First-principles data

1. Cu3Si in Pm-3m: PBEsol volume of the unit cell 46.16 Å³, number of atoms in the cell 4